DFT results

Formula & Space group & Method & Volume [Å³/atom] \\
\hline
TaMoNiB$_2$ & Imm2, #44 & r2SCAN & 10.6 \\